Computed values

Formula, Symmetry, Case, Theory, Remark, Result
monoclinic NaSbS2, C2/c, "interstitial Na, in the growth that favours it most", r2SCAN with HSE06 band edges, further charges may be stable, "defect formation energy ΔHD,q (q = +1, EF = EV) 0.46 eV"
monoclinic InGaZnO4, P2/m, "N_O–Al_Ga complex, long-range-ordered alloy", PBE0, Al_Ga–N_O(+4) has rearranged away from the named sites; Al_Ga–N_O(+4) may not be converged; N_O(+4) may not be converged, "binding energy Eb (Al_Ga^0 + N_O^4+ ⇌ (Al_Ga–N_O)^4+, > 0 is attractive) 0.01 eV"
tetragonal Sc4GaS3, I4/mmm, -, DFT (r2SCAN), -, G-modulus 62.8 GPa; Young's modulus E 154 GPa; Poisson coefficient 0.23; volumetric mass density 3.87 g/cc; bulk modulus −V(∂P/∂V) 93.6 GPa; Ranganathan–Ostoja-Starzewski anisotropy index 0.54
orthorhombic TmCoSi, Pnma, -, DFT (r2SCAN), -, PDOS(EF) of thulium 5d orbitals per eV per atom of Tm 0.55; PDOS(EF) of cobalt 3d orbitals per eV per atom of Co 0.79; PDOS(EF) of silicon 3p orbitals per eV per atom of Si 0.39
rhombohedral BeHgS2, R3m, "point defect Al_Hg, 1-in-13 replacement", PET-OMAD-S+D3(BJ) (machine-learned potential), -, energy of substitution -2.5 eV
Na2Ga2GeSe6, Fdd2, -, r2SCAN+rVV10 and r2SCAN, -, electron Fröhlich coupling constant 1.07; polaron binding energy E_pol (electron) 24 meV; electron polaron mass 0.31 m_e; hole Fröhlich coupling constant 2.01; binding energy of the hole polaron 44 meV; effective mass of the hole polaron 1.2 m_e
orthorhombic FePd5Al2, Pbam, -, DFT (r2SCAN), -, local magnetic moment on Fe 3.33 μ_B
Cs2Cu2TiS4, P42/mcm, -, r2SCAN+rVV10, -, formation energy relative to the convex hull 0.0 meV atom⁻¹; atomization energy per atom 4.28 eV per atom; volumetric mass density 4.35 g/cc